Computed values

Cd3S3Se2Zn2 in R3m; MACE-MPA-0 (machine-learned potential); volume of the unit cell (hexagonal axes) 756.5 Å³; number of formula units Z 3
lanthanum zinc lead silicide (La2Zn6Pb3Si) in P-6m2; GGA-PBEsol; unit cell volume 263.5 Å³; number of formula units Z 1; volume per atom 21.96 Å³
AlGdGeH in P3m1; r²SCAN; volume of the conventional unit cell 66.40 Å³; number of atoms in the cell 4; volume per atom 16.60 Å³
iridium zinc antimonide (IrZn2Sb) in P41212; r²SCAN+rVV10; unit cell volume 578.2 Å³; number of atoms in the cell 32; volume per atom 18.07 Å³